Simulation summary

Crystal & Space group & System & Theory & Result \\
\hline
Co$_2$NiCu$_5$ & R$\bar{3}$m, No. 166 & double counting: fixed, bands: pbesol, kelvin: 600 & PBEsol+DMFT at 600 K with a fixed double counting & relative DMFT spectral weight of the magnetic ions at the poorer gap edge (taken as 0 for no gap or a gap set by a wide band) 0.00 %; electronic heat capacity coefficient by DMFT 90.4 mJ/(mol K²) \\
La$_{13}$Mg$_2$ & P$\bar{1}$, No. 2 & - & DFT-r2SCAN & convex hull distance ΔE$_{hull}$ 29 meV atom⁻¹; crystal binding energy relative to isolated atoms 3.65 eV/atom; electronic DOS g(E$_F$) 1.23 per eV per atom; unrenormalized Sommerfeld coefficient γ$_0$ 43.4 mJ/(mol K²); D$_{calc}$ 5.76 g/cm^3 \\
HfPd$_6$Al & P4/mmm, No. 123 & - & DFT-r2SCAN & convex hull distance ΔE$_{hull}$ 13 meV atom⁻¹; crystal binding energy relative to isolated atoms 5.08 eV/atom; electronic DOS g(E$_F$) 0.30 per eV per atom; unrenormalized Sommerfeld coefficient γ$_0$ 5.60 mJ/(mol K²); D$_{calc}$ 11.54 g/cm^3; DFT+SOC formation energy -0.759 eV/atom \\
Ag$_2$Pd$_3$Se$_6$ & C2/m, No. 12 & - & DFT-r2SCAN & convex hull distance ΔE$_{hull}$ 49 meV atom⁻¹; crystal binding energy relative to isolated atoms 3.26 eV/atom; electronic DOS g(E$_F$) 0.46 per eV per atom; unrenormalized Sommerfeld coefficient γ$_0$ 11.9 mJ/(mol K²); D$_{calc}$ 7.19 g/cm^3 \\